compound  symmetry  theory  result
ScNi2Rh  P4/mmm  r²SCAN  field gradient Vzz (Sc) 0.73 ×10²¹ V/m²; field gradient's asymmetry (Sc) 0.00; quadrupole coupling size (Sc) 3.86 MHz; highest NQR line (Sc) 0.827 MHz; field gradient Vzz (Ni) 1.80 ×10²¹ V/m²; field gradient's asymmetry (Ni) 0.10
RbNaZn2P2  P-3m1  r²SCAN  field gradient Vzz (Rb) -7.12 ×10²¹ V/m²; field gradient's asymmetry (Rb) 0.00; quadrupole coupling size (Rb) 23.0 MHz; highest NQR line (Rb) 11.5 MHz; field gradient Vzz (Na) -0.158 ×10²¹ V/m²; field gradient's asymmetry (Na) 0.00
Na3Mn2USe6  C2/m  r²SCAN  field gradient Vzz (Mn) 0.46 ×10²¹ V/m²; field gradient's asymmetry (Mn) 0.14; quadrupole coupling size (Mn) 3.65 MHz; highest NQR line (Mn) 1.09 MHz
CsLiBeBr4  P21/m  r2SCAN+rVV10  field gradient Vzz (Cs) 1.33 ×10²¹ V/m²; field gradient's asymmetry (Cs) 0.82; quadrupole coupling size (Cs) 0.111 MHz; highest NQR line (Cs) 0.022 MHz; field gradient Vzz (Li) -0.014 ×10²¹ V/m²; field gradient's asymmetry (Li) 0.90
Zr5Sb3  P63/mcm  r²SCAN  field gradient Vzz (Sb) 8.08 ×10²¹ V/m²; field gradient's asymmetry (Sb) 0.87; quadrupole coupling size (Sb) 106 MHz; highest NQR line (Sb) 28.7 MHz
Y5P4Se  C2/m  r²SCAN  field gradient Vzz (Se) -1.19 ×10²¹ V/m²; field gradient's asymmetry (Se) 0.36
Sc3MgHf  P21/m  r²SCAN  field gradient Vzz (Mg) -0.45 ×10²¹ V/m²; field gradient's asymmetry (Mg) 0.60; quadrupole coupling size (Mg) 2.17 MHz; highest NQR line (Mg) 0.613 MHz; field gradient Vzz (Hf) 4.28 ×10²¹ V/m²; field gradient's asymmetry (Hf) 0.62
Hf2PdSb3  P-4m2  r²SCAN  field gradient Vzz (Hf) -1.72 ×10²¹ V/m²; field gradient's asymmetry (Hf) 0.62; quadrupole coupling size (Hf) 140 MHz; highest NQR line (Hf) 28.9 MHz; field gradient Vzz (Pd) 9.11 ×10²¹ V/m²; field gradient's asymmetry (Pd) 0.00
Zn2Sn2AsP3  C2  r²SCAN  field gradient Vzz (Zn) 1.46 ×10²¹ V/m²; field gradient's asymmetry (Zn) 0.20; quadrupole coupling size (Zn) 4.30 MHz; highest NQR line (Zn) 1.28 MHz; field gradient Vzz (Sn) -0.77 ×10²¹ V/m²; field gradient's asymmetry (Sn) 0.39
C20H15NO  P-1  r2SCAN+rVV10  field gradient Vzz (O) -16.5 ×10²¹ V/m²; field gradient's asymmetry (O) 0.04; quadrupole coupling size (O) 10.2 MHz; highest NQR line (O) 3.06 MHz; field gradient Vzz (N) -2.89 ×10²¹ V/m²; field gradient's asymmetry (N) 0.17
HfTa2Ru3  Cmmm  r²SCAN  field gradient Vzz (Hf) -3.01 ×10²¹ V/m²; field gradient's asymmetry (Hf) 0.32; quadrupole coupling size (Hf) 246 MHz; highest NQR line (Hf) 52.1 MHz
Ca2Rh3PdSb4  P-4m2  r²SCAN  field gradient Vzz (Ca) 0.49 ×10²¹ V/m²; field gradient's asymmetry (Ca) 0.71; quadrupole coupling size (Ca) 0.482 MHz; highest NQR line (Ca) 0.098 MHz; field gradient Vzz (Pd) 3.41 ×10²¹ V/m²; field gradient's asymmetry (Pd) 0.00
MgGa4Al  P-6m2  r²SCAN  field gradient Vzz (Mg) 0.51 ×10²¹ V/m²; field gradient's asymmetry (Mg) 0.00; quadrupole coupling size (Mg) 2.46 MHz; highest NQR line (Mg) 0.737 MHz; field gradient Vzz (Al) 0.74 ×10²¹ V/m²; field gradient's asymmetry (Al) 0.00
SrFeCoGe2  I-4m2  r²SCAN  field gradient Vzz (Sr) -3.10 ×10²¹ V/m²; field gradient's asymmetry (Sr) 0.52; quadrupole coupling size (Sr) 22.8 MHz; highest NQR line (Sr) 3.72 MHz; field gradient Vzz (Fe) -1.87 ×10²¹ V/m²; field gradient's asymmetry (Fe) 0.43
LaCuSi  P-6m2  r²SCAN  field gradient Vzz (La) -9.11 ×10²¹ V/m²; field gradient's asymmetry (La) 0.00; quadrupole coupling size (La) 45.4 MHz; highest NQR line (La) 9.72 MHz; field gradient Vzz (Cu) 9.83 ×10²¹ V/m²; field gradient's asymmetry (Cu) 0.00
La2Ru2Al  Immm  r²SCAN  field gradient Vzz (La) -8.10 ×10²¹ V/m²; field gradient's asymmetry (La) 0.35; quadrupole coupling size (La) 40.4 MHz; highest NQR line (La) 8.54 MHz; field gradient Vzz (Ru) -12.9 ×10²¹ V/m²; field gradient's asymmetry (Ru) 0.55
KAu3S2  P-3m1  r2SCAN+rVV10  field gradient Vzz (K) 0.71 ×10²¹ V/m²; field gradient's asymmetry (K) 0.00; quadrupole coupling size (K) 1.03 MHz; highest NQR line (K) 0.515 MHz; field gradient Vzz (S) 2.06 ×10²¹ V/m²; field gradient's asymmetry (S) 0.00
BaSr7MnFe7O24  R3m  r2SCAN+U  field gradient Vzz (Ba) -0.23 ×10²¹ V/m²; field gradient's asymmetry (Ba) 0.00; quadrupole coupling size (Ba) 1.31 MHz; highest NQR line (Ba) 0.656 MHz; field gradient Vzz (Mn) 0.15 ×10²¹ V/m²; field gradient's asymmetry (Mn) 0.00
SrAgSi3  I4mm  r²SCAN  field gradient Vzz (Sr) 1.33 ×10²¹ V/m²; field gradient's asymmetry (Sr) 0.00; quadrupole coupling size (Sr) 9.81 MHz; highest NQR line (Sr) 1.64 MHz; field gradient Vzz (Ag) -3.73 ×10²¹ V/m²; field gradient's asymmetry (Ag) 0.00
Ca2SnS4  Ama2  r2SCAN+rVV10  field gradient Vzz (Sn) 5.03 ×10²¹ V/m²; field gradient's asymmetry (Sn) 0.79
RhCu3Ga3  P63/m  r²SCAN  field gradient Vzz (Rh) 2.04 ×10²¹ V/m²; field gradient's asymmetry (Rh) 0.00; field gradient Vzz (Cu) 1.50 ×10²¹ V/m²; field gradient's asymmetry (Cu) 0.89; quadrupole coupling size (Cu) 7.97 MHz; highest NQR line (Cu) 4.48 MHz
Au2BiP2  C2/m  r²SCAN  field gradient Vzz (Bi) -37.9 ×10²¹ V/m²; field gradient's asymmetry (Bi) 0.70; quadrupole coupling size (Bi) 387 MHz; highest NQR line (Bi) 61.8 MHz; field gradient Vzz (P) 5.01 ×10²¹ V/m²; field gradient's asymmetry (P) 0.96
Rh8Al  I4/mmm  r²SCAN  field gradient Vzz (Al) 0.21 ×10²¹ V/m²; field gradient's asymmetry (Al) 0.00; quadrupole coupling size (Al) 0.729 MHz; highest NQR line (Al) 0.219 MHz
Sr2Rh5As4  Fmmm  r²SCAN  field gradient Vzz (Sr) 2.88 ×10²¹ V/m²; field gradient's asymmetry (Sr) 0.77; quadrupole coupling size (Sr) 21.3 MHz; highest NQR line (Sr) 3.37 MHz; field gradient Vzz (As) -10.3 ×10²¹ V/m²; field gradient's asymmetry (As) 0.41